DFT results

[r2SCAN meta-GGA] SrAgSi2 (space group Cmcm): bulk modulus = 70 GPa
[r2SCAN meta-GGA] tetragonal CrNiRh6 (space group P4/mmm, No. 123): width of hyperbolic range = 0.00 eV, mean interband ε2 from 800 to 2500 nm = 73
[r²SCAN+rVV10 shifted to the HSE06 gap] RbMgMnTe3 (space group P21/m): refractive index at long wavelengths = 3.00, electronic permittivity = 8.98, refractive index at 589 nm = 2.35, birefringence at long wavelengths = 1.149, birefringence at 589 nm = 0.342, onset of direct absorption at 1 per μm = 0.77 eV
[r²SCAN+rVV10] triclinic C17H23Cl2N3O2Zn (space group P1, No. 1): elastic constant (C11) = 23.6 GPa, elastic constant (C12) = 8.6 GPa, elastic constant (C13) = 7.0 GPa, elastic constant (C22) = 18.6 GPa, elastic constant (C23) = 7.2 GPa, elastic constant (C33) = 15.3 GPa
[HSE06 hybrid DFT] orthorhombic KUTaO6 (space group Imma, No. 74): theoretical band gap = 3.60 eV
[r2SCAN meta-GGA] monoclinic CuInSn (space group C2/m, No. 12): theoretical band gap with spin-orbit coupling = 0.00 eV
[r2SCAN meta-GGA] monoclinic Ca2Rh2GaSn3 (space group Cm, No. 8): permittivity at 633 nm (ε1) = -0.07, permittivity at 633 nm (ε2) = 12
[GGA-PBEsol] SnTaNbO6 (space group Cm), +1% biaxial strain in the (001) plane (remark: without LO-TO splitting): top optical phonon = 805 cm⁻¹
[r²SCAN+rVV10] Tl3TbEr2Se6 (space group C2/m): volume = 28.1 Å³ per atom
[HSE06 hybrid DFT] HP2-silicon disulfide, P dopant on a S site, Wyckoff 4e, x = 0.41, y = 0.14, z = 0.58: transition level above valence band (+1/0) = 0.81 eV, transition level below conduction band (+1/0) = 3.05 eV, transition level above valence band (0/-1) = 2.20 eV, transition level below conduction band (0/-1) = 1.66 eV
[r²SCAN+rVV10 with HSE06 band edges] CuMnAs(100)/CuPN2(110) (remark: this method failed a lab check: a barrier's change between two metals on one substrate): electron barrier = 2.11 eV, hole barrier = 1.18 eV
[r2SCAN meta-GGA] monoclinic Pr4Ni3C5 (space group C2/m, No. 12), (101) surface plane, spin polarization neglected: work function = 3.76 eV